r2SCAN+rVV10 gives amorphous Si91Zr9 oxide (remark: a learned potential made the glass; the cells have voids) a minimum thermal conductivity at 300 K (Cahill-Pohl model) of 1.0 W/(m K), a high-temperature limit of the Cahill-Pohl minimum thermal conductivity of 1.1 W/(m K), a longitudinal elastic wave speed of 5.50 km s⁻¹ and a transverse sound speed cT of 3.42 km s⁻¹.
HISS predicts that TbCo2B2 in I4/mmm (remark: not the ground state) has a total magnetic moment per atom of 1.21 Bohr magnetons per atom.
DFT (r2SCAN) predicts that CaHf2N4Zn in Cmcm has a formation energy from the elements of -1.44 eV per atom.
r2SCAN+rVV10 gives PtC10N2H8Cl4 in P-1 a calculated band gap Eg of 2.63 eV.
hybrid DFT (HSE06) gives C10H22Cl4N2Pt in P2_1/c a calculated lowest direct bandgap of 3.92 eV, a calculated band gap in the presence of spin-orbit coupling of 3.73 eV and a calculated smallest direct gap including spin–orbit coupling (SOC) of 3.73 eV.
r2SCAN+U gives GeMnNi2O6 in R3 a site-projected magnetic moment of Mn of -2.62 μB.
DFT (r2SCAN) gives BaRhAl4 in Pmma a C44 of 40.9 GPa, a C55 of 28.9 GPa and a C66 of 66.0 GPa.
r2SCAN shifted to the HSE06 gap + spin-orbit coupling predicts that C26H22Bi2Br6S4 in P-1 has a principal refractive index at 589 nm (46° from b) of 2.10, a RI at 589 nm (34° from the c axis) of 2.26 and a n(589 nm) at 42° from the a axis of 3.19.
optB88-vdW predicts that In2Ir in Fm-3m (remark: doubtful: it includes the strain energy of another functional's geometry) has a formation energy from the elements of -0.09 eV per atom.
DFT (r2SCAN) predicts that Au17Ca2 in R-3m has a real permittivity ε′ at 633 nm of -12 and an imaginary part of the dielectric function at 633 nm of 8.4.
DFT (r2SCAN) gives takedaite (calcium orthoborate) (for T = 300 K) a lattice thermal conductivity κL of an individual 100 nm crystallite along the a axis of 2.0 W/(m K), a phonon thermal conductivity in the b direction inside one 100 nm grain of 2.0 W/(m K) and a single-grain lattice thermal conductivity κl (c axis, 100 nm grain) of 1.9 W/(m K).
r2SCAN+rVV10 shifted to the HSE06 gap predicts that BS3Sn in P2_1/c has a real part of the refractive index for E ∥ c at 589 nm of 2.78, a RI (589 nm, ⊥ bc plane) of 3.00 and a RI at 589 nm (along b) of 3.19.